Simulation summary

According to r2SCAN+rVV10, ClLaPo (#129) has a distance to the next valence band of 0.00 eV.

According to r2SCAN+U, alpha-Sr2VO4 (I4/mmm) has a largest atomic moment of 0.77 μB, a magnetisation of 0.00 T and a lead of parallel spins over the best other order of -11 meV per magnetic atom.

According to DFT-HSE06, a V_H^0 center in lithium hydroselenide (#9) (72-site supercell, all Δμ = 0 relative to the elemental phases) has a formation energy of 1.15 eV.

According to r2SCAN+U, CeMnO4Rb2 (#10) has a shear modulus of 36.1 GPa, a Young's modulus of 94.3 GPa, a Poisson ratio of 0.31, a density of 5.38 g/cm³, a hydrostatic bulk modulus of 81.2 GPa and a universal anisotropy index of 0.44.

At the DFT-r2SCAN level, Al12GeMg16 (#8) shows a computed band gap of 0.00 eV.

At the DFT-r2SCAN level, InPd2Zn (#225) shows a colour CIELAB (L*) of 80, a colour CIELAB (a*) of 12, a colour CIELAB (b*) of 27 and a colour CIELAB (C*) of 30.

At the rVV10 level, NbS8Ta2V (#25) shows a density of states within about 0.4 eV of the Fermi level of 0.539 states/eV per atom, a spin polarisation near the Fermi level of -10.88 % and a largest spin moment on one atom of 1.107 μB.

According to DFT-r2SCAN, Pd3RhSn4 (#6) has a permittivity at 633 nm (ε1) of 1.0 and a permittivity at 633 nm (ε2) of 23.